First-principles data

compound; space group; theory; result
hexagonal KGeSb; P63mc, no. 186; hybrid DFT (HSE06); "conventional cell volume 193.4 Å³; number of formula units Z 2"
monoclinic ZnCu2SiTeSe3; Cm, no. 8; DFT (r2SCAN); conventional cell volume (16 atoms) 358.7 Å³
orthorhombic CoGe2; Cmce, no. 64; DFT (r2SCAN); "conventional cell volume 338.9 Å³; number of atoms in the cell 24"
KNO3-III; -; r2SCAN+D3(BJ); "conventional cell volume (hexagonal axes) 216.2 Å³; number of atoms in the cell 15"
rhombohedral ordered In0.5Ga0.5Se; R3m, no. 160; PBE+D3(BJ); conventional cell volume (hexagonal axes, 12 atoms) 320.5 Å³
tetragonal Au2Na4O; P4/nmm, no. 129; DFT (r2SCAN); "conventional cell volume (14 atoms) 239.7 Å³; volume per atom 17.12 Å³"
rhombohedral Al2AuBa2; R-3m, no. 166; MACE-MPA-0 (machine-learned potential); "conventional cell volume (hexagonal axes) 579.0 Å³; number of formula units Z 3"
orthorhombic TiZrSrBaO6; Pmmm, no. 47; MACE-MPA-0 (machine-learned potential); "conventional cell volume 138.6 Å³; number of formula units Z 1"
tetragonal Pd4NiO5; P42/m, no. 84; r2SCAN+U; "conventional cell volume 243.2 Å³; number of atoms in the cell 20"
tetragonal AuPt5; P4/mmm, no. 123; optB88-vdW; "conventional cell volume 96.71 Å³; number of formula units Z 1"
monoclinic InPdNb4; P2/m, no. 10; PET-OMat-S (machine-learned potential); "conventional cell volume (Z = 1) 109.0 Å³; volume per atom 18.17 Å³"
tetragonal In4SbBi3; I4mm, no. 107; PET-OMAD-S (machine-learned potential); "conventional cell volume 459.0 Å³; number of atoms in the cell 16"
rhombohedral ZnHgSeTe; R3m, no. 160; Stillinger-Weber (force field); "conventional cell volume (hexagonal axes) 332.3 Å³; number of formula units Z 3; volume per atom 27.69 Å³"
tetragonal CuInO; P4222, no. 93; MACE-MPA-0 (machine-learned potential); conventional cell volume (12 atoms) 224.6 Å³
rhombohedral Sn3C; R3m, no. 160; DFT-PBE; "conventional cell volume (hexagonal axes) 284.9 Å³; number of formula units Z 3"
orthorhombic SiGe; Imm2, no. 44; PET-MAD-S 1.6 (machine-learned potential); "conventional cell volume 427.9 Å³; number of formula units Z 10; volume per atom 21.40 Å³"